{"formula": "In1 Zr3", "sg": "P6_3/mmc, #194", "xc": "HSE03", "conventional cell volume [Å³]": 179.5, "number of atoms in the cell": 8, "volume per atom [Å³]": 22.44}
{"formula": "Dy4 Ge6 Rh7", "sg": "Im-3m, #229", "xc": "r²SCAN", "conventional cell volume (Z = 2) [Å³]": 580.0, "volume per atom [Å³]": 17.06}